Y$_{0.9}$Al$_{0.1}$O$_{1.5}$ on top of InGaAs$_2$
functional: r²SCAN
remark: a learned potential made the glass; this method failed its lab check
insulator density: 4.790 g/cm³
insulator's optical permittivity: 3.676

Dy$_{0.6}$Hf$_{0.4}$O$_{1.7}$ on top of GaN
functional: r²SCAN
remark: a learned potential made the glass
insulator density: 8.341 g/cm³
insulator's optical permittivity: 3.809

Sn$_{0.8}$Ta$_{0.2}$O$_{2.1}$ on top of GaN
functional: r²SCAN
remark: a learned potential made the glass
insulator density: 6.277 g/cm³
insulator's optical permittivity: 3.872

Nd$_{0.6}$Al$_{0.4}$O$_{1.5}$ on top of InAlAs$_2$
functional: r²SCAN
remark: a learned potential made the glass; this method failed its lab check
insulator density: 5.481 g/cm³
insulator's optical permittivity: 3.560